DFT results

C4H12Br6O4Ta2 [P-1] / HSE06+D3 / maximum first-shell bond length around tantalum 1.812 Å